DFT results

DFT-r2SCAN gives TlCoUS$_{3}$ in Cmcm a DOS spin polarization at E$_{F}$ of -100 %.